Formula  Symmetry  Functional  Hafnium electric field gradient (V$_{zz}$) [×10²¹ V/m²]  Magnitude of C$_Q$(Hf) [MHz]  Position of the highest-frequency peak in the hafnium NQR spectrum [MHz]  Zirconium electric field gradient (V$_{zz}$) [×10²¹ V/m²]  η of the EFG at Zr
HfZr2IrAg2Al3  Amm2  DFT-r2SCAN  -9.60  782  164  -4.07  0.07